Computed values

We ran r²SCAN on LaNiGa3 (I4mm) and found that its total spin moment is 0.00 μB/formula unit.
When SrSiAs2 (I-42d) is calculated with HSE06+D3, the magnetic moment is 0.00 μB/formula unit.
When CsRhNp2S4 (Cmcm) is calculated with r²SCAN, the net magnetic moment is 7.03 μB per formula unit.
When TmZr2Te3 (P-62m) is calculated with r2SCAN+rVV10 (remark: 4f moments left out), the magnetic moment per formula unit is 0.00 μB.
We ran rev-vdW-DF2 on L12 LuPt3 (Pm-3m) and found that its net magnetic moment is 0.00 μB/formula unit.
When Bi2O3 (Iba2) is calculated with r2SCAN+rVV10, the net magnetic moment is 0.00 μB/formula unit.
When FeRhNi4 (Amm2) is calculated with BEEF-vdW, the net magnetic moment is 6.26 μB/formula unit.
When KFe2As2 (I4/mmm) is calculated with GGA-PBEsol (remark: other calculations of this phase find no net moment), the magnetic moment is 1.56 μB/formula unit.
We ran LDA on Fe4GaZn (P-1) (remark: another spin order may be lower) and found that its net magnetic moment is 9.19 μB/formula unit.
We ran r²SCAN on CoPd6Te (Fm-3m) (remark: the magnetic order is undecided) and found that its total magnetic moment is 2.90 μB per formula unit.
We ran HSEsol on Be4Ge5As6Te (F-43m) and found that its net magnetic moment is 0.00 μB/formula unit.
When KNaNiF4 (Fmm2) is calculated with PW91, the total spin moment is 0.00 μB per formula unit.
We ran r²SCAN on M'-YTaO4 (P2/c) and found that its magnetic moment is 0.00 μB per formula unit.
When ScAgAl5 (P4/mmm) is calculated with r²SCAN, the total magnetic moment is 0.00 μB per formula unit.
We ran HSE06 on YScO2(O2) (P21/m) and found that its magnetic moment per formula unit is 0.00 μB.
When Sc2Zr6TiC9 (P-31m) is calculated with r²SCAN, the net moment is 0.00 μB/formula unit.
When ScBO3 (C2/c) is calculated with r²SCAN, the net magnetic moment is 0.00 μB per formula unit.
When γ-NaFeO2 is calculated with PBE+U, the total magnetic moment is 0.00 μB per formula unit.
When CaMn2As2 (P-3m1) is calculated with GGA-PBEsol, the net magnetic moment is 0.00 μB/formula unit.
We ran r²SCAN on PdB3 (C2/m) and found that its total magnetic moment is 0.00 μB per formula unit.
When Cu16Zn8Ge7RuS32 (P-4) is calculated with r2SCANh, the magnetic moment per formula unit is 0.00 μB.
When NpBr4F (I4/m) is calculated with r2SCAN+rVV10, the net magnetic moment is 2.00 μB per formula unit.
When Ru3Pd (Pm-3m) is calculated with r²SCAN, the magnetic moment is 0.00 μB/formula unit.
When Ag2CuCoO4 (P2/m) is calculated with r2SCAN+U, the magnetic moment is 0.00 μB/formula unit.
We ran GGA-PBE on α-MnTe (P63/mmc) (remark: not the ground state) and found that its total spin moment is 4.12 μB per formula unit.
When NaTi2O4 (Fd-3m) is calculated with r²SCAN, the net magnetic moment is 0.74 μB/formula unit.
We ran HSE06 on Hf2FeIr3 (Cmmm) (remark: another spin order may be lower) and found that its net magnetic moment is 3.05 μB per formula unit.
When Co4VGe (Pmc21) is calculated with GGA-PBEsol (remark: doubtful: the cells may differ in a second way, such as a distortion that only some of them made, so their differences needn't come from the stated change; another spin order may be lower), the total spin moment is 1.22 μB per formula unit.
When Ag7V8O24 (Pm) is calculated with r²SCAN (remark: the magnetic order is undecided), the total magnetic moment is 0.97 μB per formula unit.
When VCo2Ge (Fm-3m) is calculated with GGA-PBE, the magnetic moment is 2.99 μB per formula unit.
We ran r²SCAN on Y2FeCo2 (Immm) and found that its magnetic moment is 0.00 μB/formula unit.
We ran r2SCAN+rVV10 on Cu2Fe2WS5 (P1) and found that its magnetic moment is 0.00 μB per formula unit.